Computed values

DFT (r2SCAN) run on Pd2ThSi2 (space group I4/mmm, #139) finished: bulk elastic modulus = 155 GPa
r2SCAN+D3(BJ) run on delta-VPO5, +1% uniaxial strain parallel to [001] finished: effective mass of electrons = 2.95 mₑ
DFT (r2SCAN) run on Ca2CrN2 (space group C2/m) finished: maximum integrated spin magnetization within an atomic sphere = 0.85 Bohr magnetons
r2SCAN+rVV10 run on Ga4GeSb2Te (space group I-42m) finished: average volume per atom = 27 A^3/atom
DFT (r2SCAN) run on Al3La4O10 (space group I4/mmm, #139) (remark: metallic, and in good metals electrons carry most of the heat) finished: bulk modulus divided by modulus of rigidity = 1.72, longitudinal acoustic velocity = 7.20 km/s, transverse wave speed c_T = 4.12 km/s, Debye-averaged speed of sound = 4.57 km/s, Debye characteristic temperature = 601 K, minimal lattice thermal conductivity (k_min) = 1.7 W/(m K)
r2SCAN+U run on MoSnScO6 (space group P42nm, #102) finished: C11 = 273 GPa, C12 = 183 GPa, C13 = 156 GPa, C33 = 395 GPa, C44 = 103 GPa, C66 = 198 GPa
EAM (force field) run on NiCo2Fe5 (space group I4/mmm, #139) finished: average volume per atom = 11 A^3/atom
hybrid DFT (HSE06) run on TmCeTl2Se4 (space group P2/m, #10) (remark: 4f levels left out) finished: calculated band gap = 1.8 eV
DFT (r2SCAN) run on La3Pt2Sn4 (space group C2/m) finished: reflectivity (450 nm) = 44 %, reflectivity (550 nm) = 43 %, reflectivity (633 nm) = 46 %, reflectivity (650 nm) = 46 %
r2SCAN+rVV10 run on Ti3Al (0001) on a NaCl (110) substrate (remark: this method failed a lab check: work of separation) finished: W_sep = 0.814 J/m^2
r2SCAN+rVV10 run on monolayer ZrNCl on Pd(111) finished: W_ad (unrelaxed) = 0.521 J/m^2, sheet-to-surface distance = 2.72 angstrom, WF of the contact = 5.33 eV, shift of the vacuum level caused by the 2D overlayer = -0.578 eV
hybrid DFT (HSE06) run on PbK4F6 (space group R-3c, #167), F 1s finished: electron binding energy with the valence band edge E_v taken as zero = 680.63 eV
r2SCAN + spin-orbit coupling run on SnSr2S3 (space group Immm, #71), valence-band holes finished: maximum power factor per unit relaxation time (PF/τ) at 300 K = 42 ×10¹⁰ W/(m K² s), maximum power factor per unit relaxation time (PF/τ) at 600 K = 73 ×10¹⁰ W/(m K² s), maximum power factor per unit relaxation time (PF/τ) at 900 K = 86 ×10¹⁰ W/(m K² s)
DFT (r2SCAN) run on RbPO3 (space group Pnma, #62) finished: c-axis electron effective mass = 0.48 mₑ, m_e* along a = 0.53 mₑ, electron effective mass along the b axis = 0.54 mₑ
DFT (r2SCAN) run on PtRuNiTa (space group Pmmm, #47) finished: V_zz(Ta) = -4.36 ×10²¹ V/m², modulus of the tantalum nuclear quadrupole coupling e²Qq/h = 334 MHz, position of the highest-frequency peak in the tantalum NQR spectrum = 70.7 MHz, V_zz(Ni) = 2.35 ×10²¹ V/m², EFG asymmetry (Ni) = 0.85
DFT (r2SCAN) run on LaBaF6 (space group P-1, #2) finished: F 2p electron count per atom (filled states) = 5.5, DOS-weighted average of E − E_VBM over occupied F 2p states = -1.24 eV